Calculated properties

compound & space group & method & remark & bulk over shear modulus & longitudinal sound speed [km/s] & transverse sound speed [km/s] & mean sound speed [km/s] & Debye temperature [K] & minimum lattice thermal conductivity [W/(m K)] \\
\hline
Sc2AuSi2 & P4/mbm & DFT-r2SCAN & metallic, and in good metals electrons carry most of the heat & 1.66 & 5.69 & 3.29 & 3.65 & 419 & 1.0 \\
Sm$_2$Te$_3$ & Pnma, no. 62 & r²SCAN+rVV10 & - & 1.89 & 3.66 & 2.04 & 2.27 & 214 & 0.43 \\
ZnAuY$_2$ & P4/mmm, no. 123 & DFT-r2SCAN & metallic, and in good metals electrons carry most of the heat & 2.11 & 4.05 & 2.18 & 2.44 & 256 & 0.58 \\
YSc2Te4 & C2/m & r²SCAN+rVV10 & metallic, and in good metals electrons carry most of the heat & 1.82 & 3.93 & 2.21 & 2.46 & 235 & 0.48 \\
Zn$_3$ZrSc$_2$ & P-3m1, no. 164 & DFT-r2SCAN & metallic, and in good metals electrons carry most of the heat & 1.91 & 5.21 & 2.89 & 3.22 & 363 & 0.88 \\
Rh2MnPb & Fm-3m & DFT-r2SCAN & metallic, and in good metals electrons carry most of the heat & 3.26 & 4.42 & 2.06 & 2.32 & 274 & 0.75 \\
AlTe & C2/m & r²SCAN+rVV10 & - & 1.69 & 3.08 & 1.77 & 1.97 & 186 & 0.37 \\
Pd$_5$GeAs & P4/mmm, no. 123 & DFT-r2SCAN & metallic, and in good metals electrons carry most of the heat & 3.84 & 4.64 & 2.04 & 2.30 & 275 & 0.78 \\
VPt6Sb & P4/mmm & DFT-r2SCAN & metallic, and in good metals electrons carry most of the heat & 3.73 & 4.09 & 1.82 & 2.05 & 244 & 0.68 \\
Ni$_3$P$_2$ & C2/m, no. 12 & DFT-r2SCAN & metallic, and in good metals electrons carry most of the heat & 2.58 & 6.35 & 3.21 & 3.60 & 472 & 1.4 \\
Pd$_3$Sr & R-3m, no. 166 & DFT-r2SCAN & metallic, and in good metals electrons carry most of the heat & 2.83 & 4.18 & 2.05 & 2.30 & 255 & 0.64 \\
Pd$_4$Zr$_3$Sb$_4$ & I-42m, no. 121 & DFT-r2SCAN & - & 2.42 & 4.70 & 2.42 & 2.71 & 284 & 0.66 \\